Calculated properties

Within r2SCAN meta-GGA, EuGa2Si2O8 in P-3 (temperature: 600 K) is found to have a 50% thermal conductivity accumulation frequency at 100 nm grain size of 55 1/cm and a 90% thermal conductivity accumulation frequency at 100 nm grain size of 273 1/cm.

La2Se3 in P21/m (temperature: 300 K) was studied in r2SCAN+rVV10, where its 50% thermal conductivity accumulation frequency at 100 nm grain size equals 58 1/cm and its 90% thermal conductivity accumulation frequency at 100 nm grain size equals 140 1/cm.

Zn4BeS5 in I-4m2 (temperature: 300 K) was studied in r2SCAN meta-GGA, where its 50% thermal conductivity accumulation frequency at 100 nm grain size equals 76 1/cm and its 90% thermal conductivity accumulation frequency at 100 nm grain size equals 166 1/cm.

Gd2Pd2O5 in P42/m (at 600 K) was studied in r2SCAN meta-GGA, where its 50% thermal conductivity accumulation frequency at 100 nm grain size equals 61 1/cm and its 90% thermal conductivity accumulation frequency at 100 nm grain size equals 298 1/cm.

CoSn(BO3)2 in R-3 (temperature: 300 K) was studied in r2SCAN+U, where its 50% thermal conductivity accumulation frequency at 100 nm grain size equals 113 1/cm and its 90% thermal conductivity accumulation frequency at 100 nm grain size equals 268 1/cm.

ZnBeSe2 in P-4m2 (temperature: 300 K) was studied in r2SCAN meta-GGA, where its 50% thermal conductivity accumulation frequency at 100 nm grain size equals 82 1/cm and its 90% thermal conductivity accumulation frequency at 100 nm grain size equals 162 1/cm.

Within r2SCAN+rVV10, InSiTe in R-3m (temperature: 300 K) is found to have a 50% thermal conductivity accumulation frequency at 100 nm grain size of 60 1/cm and a 90% thermal conductivity accumulation frequency at 100 nm grain size of 205 1/cm.

Within r2SCAN+rVV10, NaBaP in P-62m (temperature: 300 K) is found to have a 50% thermal conductivity accumulation frequency at 100 nm grain size of 50 1/cm and a 90% thermal conductivity accumulation frequency at 100 nm grain size of 147 1/cm.

Within r2SCAN+rVV10, Ba2LuInSe5 in Cmc21 (temperature: 300 K) is found to have a 50% thermal conductivity accumulation frequency at 100 nm grain size of 43 1/cm and a 90% thermal conductivity accumulation frequency at 100 nm grain size of 106 1/cm.

Within r2SCAN+rVV10, Bi3InSe6 in R3m (temperature: 300 K) is found to have a 50% thermal conductivity accumulation frequency at 100 nm grain size of 31 1/cm and a 90% thermal conductivity accumulation frequency at 100 nm grain size of 108 1/cm.

Within r2SCAN meta-GGA, La2YAgS5 in Cmc21 (at 300 K) is found to have a 50% thermal conductivity accumulation frequency at 100 nm grain size of 75 1/cm and a 90% thermal conductivity accumulation frequency at 100 nm grain size of 144 1/cm.

MgGaON in Pca21 (temperature: 300 K) was studied in r2SCAN meta-GGA, where its 50% thermal conductivity accumulation frequency at 100 nm grain size equals 141 1/cm and its 90% thermal conductivity accumulation frequency at 100 nm grain size equals 277 1/cm.